r²SCAN+rVV10 predicts that HgTlICl₂ [P2₁/m, #11] has a band centre from the valence band top (filled shells, I 5p) of -1.01 eV, an electrons per atom (filled shells, Cl 3p) of 5.5 and a band centre from the valence band top (filled shells, Cl 3p) of -1.73 eV.
r²SCAN+rVV10 predicts that C₆H₄Br₂S [P2₁/c, #14] has a band centre from the valence band top (filled shells, Br 4p) of -3.21 eV.
r²SCAN+U+rVV10 gives ThFeCl₆ [C2/c, #15] a band centre from the valence band top (filled shells, Cl 3p) of -2.35 eV.
r²SCAN+rVV10 gives CdLaCsSe₃ [Cmcm, #63] a band centre from the valence band top (filled shells, Cd 4d) of -7.84 eV, an electrons per atom (filled shells, Se 4p) of 4.9 and a band centre from the valence band top (filled shells, Se 4p) of -1.27 eV.
r²SCAN+rVV10 predicts that Sn₄GaSb₅ [R3m, #160] has a band centre from the valence band top (filled shells, Sn 5p) of -3.02 eV, an electrons per atom (filled shells, Sb 5s) of 1.6, a band centre from the valence band top (filled shells, Sb 5s) of -9.44 eV, an electrons per atom (filled shells, Sb 5p) of 3.3 and a band centre from the valence band top (filled shells, Sb 5p) of -2.87 eV.
r²SCAN+rVV10 gives YKCs₂As₂ [Ibam, #72] a band centre from the valence band top (filled shells, As 4s) of -8.92 eV, an electrons per atom (filled shells, As 4p) of 4.5 and a band centre from the valence band top (filled shells, As 4p) of -0.87 eV.
r²SCAN+rVV10 gives KTl4Cl5 [Immm] a band centre from the valence band top (filled shells, Cl 3p) of -2.15 eV.
r²SCAN+rVV10 predicts that K₃AsBr₆ [P2₁/c, #14] has a band centre from the valence band top (filled shells, Br 4p) of -1.29 eV.